First-principles data

CHf6 [P-31m], face: (0 0 1)
functional: r2SCAN
surface energy of the lowest termination of (001): 1.92 J/m²
work function of the lowest termination of (001): 4.44 eV